First-principles data

Formula, Symmetry, Functional, Result
orthorhombic Ni5PdFeMn, "Amm2, #38", MACE-MPA-0 (machine-learned potential), volume of the conventional unit cell (Z = 2) 191.4 Å³
hexagonal WTaHfC, "P-6m2, #187", DFT (r2SCAN), unit cell volume (8 atoms) 121.9 Å³
GeSSe, Pccm, rVV10, unit cell volume 332.3 Å³; number of formula units Z 4
orthorhombic RhV, "Pmma, #51", hybrid DFT (HSE06), unit cell volume 53.15 Å³; number of formula units Z 2; volume per atom 13.29 Å³